DFT results

Calculations on cubic potassium antimonide (Fm-3m) with r2SCAN+rVV10 and r2SCAN yield a Fröhlich α (electrons) of 1.31, an Eb (electron polaron) of 18 meV, a polaron-renormalized electron effective mass of 0.21 mₑ, a Fröhlich polaron coupling constant for holes of 6.64 and an average LO phonon energy of 14 meV.
Calculations on SrPd2S4 (P2_1/m) with DFT (r2SCAN) yield a Fröhlich α (electrons) of 1.45, an Eb (electron polaron) of 21 meV, a polaron-renormalized electron effective mass of 0.97 mₑ, a Fröhlich polaron coupling constant for holes of 2.09, a polaronic binding energy of a hole of 30 meV and a m_pol (holes) of 2.2 mₑ.